{"compound": "Ga3N2As", "space_group": "P3m1", "method": "PBEsol", "lowest optical phonon at the zone centre (negative if imaginary) [cm⁻¹]": 36.40}
{"compound": "Cd2TaN3", "space_group": "Cmc21", "method": "r2SCANh", "net magnetic moment [μB/atom]": 0.00}
{"compound": "LaCo2GeP", "space_group": "I4mm", "method": "PBEsol", "electron phonon coupling lambda (carriers by spin, minority)": 0.27, "transport electron phonon coupling (carriers by spin, minority)": 0.27}
{"compound": "Y2Mg3Rh2", "space_group": "C2/m", "method": "r2SCAN", "interband ε2 (3 eV)": 11, "interband ε2 (5 eV)": 5.8}
{"compound": "hafnium orthosilicate", "space_group": "I41/amd", "system": "Y_Hf-Al_Si", "method": "HSE06", "transition level above valence band (-1/-2) [eV]": 1.22, "transition level below conduction band (-1/-2) [eV]": 6.02}
{"compound": "AgTi2Te4", "space_group": "P-1", "method": "r2SCAN+rVV10", "elastic constant (C11) [GPa]": 82.2, "elastic constant (C12) [GPa]": 32.6, "elastic constant (C13) [GPa]": 32.6, "elastic constant (C22) [GPa]": 90.8, "elastic constant (C23) [GPa]": 32.3, "elastic constant (C33) [GPa]": 60.1}
{"compound": "InGa2AlP4", "space_group": "R3m", "method": "r2SCAN+D3(BJ)-ATM", "mean electronic relative permittivity": 8.904, "long-wavelength refractive index (mean over directions)": 2.984}
{"compound": "ScRh3B2", "space_group": "P6/mmm", "method": "r2SCAN", "remark": "without LO-TO splitting", "highest zone-center phonon frequency [cm-1]": 637}
{"compound": "Rb2AgCaCl5", "space_group": "Cmc21", "method": "r2SCAN+rVV10 shifted to the HSE06 gap", "refractive index at long wavelengths": 1.68, "electronic permittivity": 2.84, "refractive index at 589 nm": 1.71, "birefringence at long wavelengths": 0.007, "birefringence at 589 nm": 0.007, "Abbe number": 44}
{"compound": "Ba2MgGa7", "space_group": "P-4m2", "method": "r2SCAN", "shear modulus [GPa]": 35.2, "Young's modulus [GPa]": 85.5, "Poisson ratio": 0.22, "density [g/cm³]": 5.69, "hydrostatic bulk modulus [GPa]": 50.1, "universal anisotropy index": 0.39}
{"compound": "alpha-quartz germanium oxide", "space_group": "P3121", "system": "Y_Ge-Hf_Ge", "method": "HSE06", "remark": "Hf_Ge–Y_Ge(-1) is lower with its parts further apart; shallow levels aren't counted", "lowest stable charge [e]": -1}
{"compound": "NpB12", "space_group": "Fm-3m", "method": "r2SCAN", "net magnetic moment [μB/atom]": 0.28}